DFT results

epsilon-NiIn (P6/mmm) was studied in r²SCAN, where its ħΩ_p equals 5.2 eV, its RMS Fermi speed equals 0.65 ×10⁶ m/s, its ω_log equals 15 meV, its ħω̄_2 equals 18 meV, its Eliashberg function moment 2∫ω α²F(ω) dω equals 57 meV² and its λ-weighted median phonon energy equals 16 meV.
Ca2RuCoSn4 (Amm2) (+1% biaxial strain in the (001) plane) was studied in r²SCAN, where its density of states within about 0.2 eV of the Fermi energy equals 0.486 states/eV per atom, its strain energy per atom equals 2.396 meV per atom and its average in-plane stress (σxx + σyy)/2 (tensile > 0) equals 1.729 GPa.
Within LDA, a neutral Te vacancy (V_Te) (site 1 of 2) in Pb3SSeTe (P3m1, No. 156) (supercell size: 36 atoms, reference: pure elements) (remark: doubtful: it includes the strain energy of another functional's geometry) is found to have a defect formation enthalpy ΔHf of 2.3 eV.
Within r²SCAN, KGaSe2 (I4/mcm) (on the lattice of KGaPo2) is found to have a lowest zone-centre optic mode frequency (negative when imaginary) of -45.68 cm^-1.